Calculations on Gd3FeO6 [Cmc21] with Boltzmann equation in r2SCAN+U (remark: without scattering by spins) yield a ratio of maximum to minimum directional lattice thermal conductivity at 600 K from the Boltzmann transport equation with r2SCAN+U of 1.49, a lattice thermal conductivity along the least conductive direction at 600 K (BTE, r2SCAN+U) of 2.07 W m⁻¹ K⁻¹ and an average κ_lat (r2SCAN+U, 600 K) of 2.52 W m⁻¹ K⁻¹.